DFT results

Within r2SCAN + spin-orbit coupling, positive charge carriers (holes) in BaSrBi₂O₆ (space group P2₁, monoclinic) (remark: The undoped crystal's own electrons and holes change the coefficient by 10 μV/K or more up to 10¹⁸ per cm³ at 600 K and up to 10¹⁹ at 900 K, and the second set's often at heavier doping and lower temperature too. Those values, of which some even have their sign reversed, hang on the gap, and on giving electrons and holes the same relaxation time. r2SCAN usually makes a gap too narrow. HSE06 gives these bands a gap of 1.00 eV) is found to have a maximum S²σ/τ at 300 K of 21 ×10¹⁰ W/(m K² s), a maximum S²σ/τ at 600 K of 43 ×10¹⁰ W/(m K² s) and a maximum S²σ/τ at 900 K of 56 ×10¹⁰ W/(m K² s).
La₃NdNi₂Ti₂O₁₂ (space group P-1, triclinic) was studied in r2SCAN, where its crystal density equals 6.64 g/cm3 and its decomposition energy ΔEd (compound minus competing phases) equals 9 meV per atom.
Within r2SCAN+rVV10, C21H13BF2N2S (space group P-1) is found to have a Bader volume averaged over C sites of 10.5 Å3, a Bader volume averaged over H sites of 6.6 Å3, a Bader volume averaged over B sites of 1.2 Å3, a Bader volume averaged over N sites of 12.1 Å3, a Bader volume averaged over S sites of 26.2 Å3 and a Bader volume averaged over F sites of 16.3 Å3.
CaZnSi₂O₆ (space group C2/c, monoclinic) was studied in r2SCAN, where its stiffness coefficient c11 equals 109 GPa, its stiffness coefficient c12 equals 65.3 GPa, its stiffness coefficient c13 equals 46.4 GPa, its stiffness coefficient c22 equals 135 GPa, its stiffness coefficient c23 equals 79.8 GPa and its stiffness coefficient c33 equals 284 GPa.
Within r2SCAN shifted to the HSE06 gap, CsK₄GaO₄ (space group Pbca, orthorhombic) is found to have a na(589 nm) of 1.74, an index of refraction along b at a wavelength of 589 nm of 1.73 and a refractive index for 589 nm light polarised parallel to the c-axis of 1.74.
A neutral hafnium vacancy (VHf) in Hf₂Pt₉Ga (space group P4/mmm, tetragonal) (24-atom simulation cell) was studied in r2SCAN, where its average outward displacement of the defect's nearest neighbors equals -0.032 Å and its maximum host-atom displacement equals 0.218 Å.
A (01-12)-oriented surface of Ba₃Mn₂O₈ (barium manganate(V)) (space group R-3m, rhombohedral) (terminated by O over Ba, from the bulk band edges) was studied in HSE06, where its conduction band minimum below the vacuum level equals 2.22 eV.
Sc5RuGa4 (space group P4/mmm) was studied in r2SCAN, where its ε″ (interband, 3 eV) equals 17 and its ε″ (interband, 5 eV) equals 9.9.
Sr₂Tc₂Ge₂N (space group C2/m, monoclinic) was studied in r2SCAN, where its (ρλ)_max (worst transport axis) equals 54.5 ×10⁻¹⁶ Ω m².
Within r2SCAN, BaAu4Ga4 (space group P42/nmc) is found to have a Bader volume averaged over Ba sites of 26.2 Å3, a Bader volume averaged over Au sites of 24.7 Å3 and a Bader volume averaged over Ga sites of 15.7 Å3.
A (100)-oriented surface of Heusler ScCu₂In (space group Fm-3m, cubic) (terminated by 2 Cu over ScIn) was studied in r2SCAN, where its work function Φ equals 4.31 eV.
Within r2SCAN, TlH6As3O11 (space group C2/m) is found to have a distance to the convex hull of 0.0 meV per atom, a cohesive energy (E_coh) of 3.83 eV atom⁻¹, a crystal density of 4.06 g/cm3 and an energy of formation including the spin-orbit interaction of -1.160 eV atom⁻¹.
γ-molybdenum monocarbide was studied in r2SCAN, where its formation energy per atom equals -0.16 eV atom⁻¹. Experimentally, MoC (P-6m2) has a formation enthalpy of -8.4 kJ/mol (simple hexagonal, 298 K).
Within PBEsol, MgHgTe₂ (space group Amm2, orthorhombic) is found to have a formation energy per atom of -0.48 eV atom⁻¹.
Fe₃Ir₃Co₈ (space group Cmmm, orthorhombic) (uniaxial strain ε = +3% along [010]) was studied in PBEsol, where its magnetization M equals 1.49 μB/atom.
the silica(01-11) [P3₂21]/copper aluminum ditelluride (110) [I-42d] heterojunction was studied in r2SCAN+rVV10 with HSE06 band edges, where its valence-band edge of SiO₂ above that of CuAlTe₂ equals -3.47 eV and its conduction-band edge of SiO₂ above that of CuAlTe₂ equals 2.29 eV.
CsNa2CuO2 (space group I4/mmm) was studied in r2SCAN, where its conduction-band effective mass equals 0.66 m₀.
Within r2SCAN+rVV10, Na₂TiSnCl₈ (space group P2/m, monoclinic) is found to have a computed lowest direct energy gap with spin–orbit effects of 0.41 eV.
CsKRb₂Te₂ (space group P-3m1, trigonal) was studied in r2SCAN, where its formation energy per atom equals -1.18 eV atom⁻¹.
A (311)-oriented surface of Hf₃Zn₃O (space group Fd-3m, cubic) was studied in r2SCAN, where its specific surface energy equals 1.70 J/m2.
the zinc oxide/Mg₀.₂₅Cd₀.₁₂₅Zn₀.₆₂₅O heterojunction grown on GaN(10−10) was studied in HSE06 + spin-orbit coupling, where its conduction-band edge of Mg₀.₂₅Cd₀.₁₂₅Zn₀.₆₂₅O above that of ZnO equals 0.00405 eV, its computed bandgap of ZnO equals 2.47 eV and its computed bandgap of Mg₀.₂₅Cd₀.₁₂₅Zn₀.₆₂₅O equals 2.71 eV.
Within r2SCAN + spin-orbit coupling, positive charge carriers (holes) in Mg₃CdTe₄ (space group P-4m2, tetragonal) is found to have an absolute Seebeck coefficient S(T = 900 K) at doping level N = 1e+18 cm⁻³ of 680 μV K⁻¹, an absolute Seebeck coefficient S(T = 900 K) at doping level N = 1e+19 cm⁻³ of 482 μV K⁻¹, an absolute Seebeck coefficient S(T = 900 K) at doping level N = 1e+20 cm⁻³ of 287 μV K⁻¹ and an absolute Seebeck coefficient S(T = 900 K) at doping level N = 1e+21 cm⁻³ of 123 μV K⁻¹.
Within r2SCAN0, Ga₂AlN₂P (space group Imm2, orthorhombic) is found to have a computed minimum vertical band gap of 2.097 eV.
Ca3EuN2I2 (space group P3m1) was studied in r2SCAN, where its separation of the two highest valence bands in the VBM spin channel equals 0.00 eV and its depth of the opposite-spin valence-band top below the VBM equals 1.98 eV.